DFT results

Cu2FCl [P4/mmm] by LDA → unit cell volume (4 atoms) 51.22 Å³
Ge2 La1 Pd1 [Cmcm] by PET-OMat-S (machine-learned potential) → unit cell volume (Z = 4) 343.8 Å³, volume per atom 21.49 Å³
Ba1 Be1 F1 O4 P1 [Cc] by r²SCAN → unit cell volume (Z = 4) 398.4 Å³
LaFe2Pb [P63/mmc] by MACE-MPA-0 (machine-learned potential) → cell volume V 181.3 Å³, number of atoms in the cell 8
AgAlS2 (silver aluminum sulfide) [P-4m2] by r2SCANh → unit cell volume (4 atoms) 84.38 Å³
Ba3Sr [Cmcm] by PET-OMAD-S (machine-learned potential) → unit cell volume 900.0 Å³, number of formula units Z 4
InAs (indium arsenide) [Pa-3] by PET-OMat-S (machine-learned potential) → unit cell volume 431.3 Å³, number of atoms in the cell 16
Bi1 S1 Zn1 [Pnma] by PET-OMat-S (machine-learned potential) → volume of the conventional unit cell 332.4 Å³, number of atoms in the cell 12
Ca3ZnO4 [Cmmm] by PBEsol → unit cell volume 200.5 Å³, number of formula units Z 2
InLuZn [P-62m] by rev-vdW-DF2 → conventional cell volume (Z = 3) 190.4 Å³
Ac1 Na2 Pa1 Se4 [P2/m] by r2SCAN+rVV10 → unit cell volume (Z = 1) 224.0 Å³
LiGaO2 (lithium gallate) [P63/mmc] by PBE+D4 → unit cell volume (Z = 2) 88.28 Å³, volume per atom 11.04 Å³